DFT results

InAl6P6Sb in R3m was studied in DFT-r2SCAN, where its formation enthalpy equals -0.57 eV/atom.
KPdScCl6 in P312 was studied in r2SCAN+rVV10, where its formation enthalpy equals -1.84 eV/atom.
Within DFT-PBEsol, Y6BeI12 in R-3 is found to have a formation enthalpy of -1.20 eV/atom.
Within DFT-HSE06, RuPt4Ni3 in I4/mmm (remark: doubtful) is found to have a formation enthalpy of -0.24 eV/atom.